First-principles data

1. 4H-Si (P63/mmc, hexagonal): DFT (r2SCAN) bulk modulus 98 GPa; vs experiment: Si (diamond, Fd-3m): bulk modulus 98.8 GPa
2. AgCuPO4 (I-4): DFT (r2SCAN) bulk modulus 74 GPa
3. Mg4Au2In5 (P2/m): DFT (r2SCAN) bulk modulus 56 GPa
4. ordered Sc0.5Al0.5N (Pmc21, orthorhombic): DFT (r2SCAN) (remark: doubtful: it relaxed to a cell whose proportions differ from the given one's by over 8%) bulk modulus 159 GPa